Calculated properties

## tetragonal UCdBi2 in P4/mmm
r²SCAN+rVV10 results
magnitude of the spin contribution to the uranium magnetic moment in the presence of SOC: 2.47 Bohr magnetons